First-principles data

r2SCAN with HSE06 band edges run on MgHgO2 (R-3m), N substitutional on O (N(O)) finished: trap level E_t − E_v (+1/0) = 1.13 eV, trap depth E_c − E_t (+1/0) = 2.08 eV, trap level E_t − E_v (0/−1) = 2.40 eV, trap depth E_c − E_t (0/−1) = 0.81 eV
DFT-HSE06 run on Mg2Cd3TeS4 (I-4m2), In on Cd's site, site 4e at 0 0 0.19 (remark: further charges may be stable) finished: trap level E_t − E_v (+1/0) = 1.73 eV, trap depth E_c − E_t (+1/0) = 0.04 eV